According to r2SCAN, Bi migration by the vacancy mechanism in SiC (4H, on Si's site, paired with a vacancy of Si, charge -2, unpaired electrons: 1) (remark: this method missed its lab check) has a hopping barrier within the (0 0 1) plane of 3.15 eV.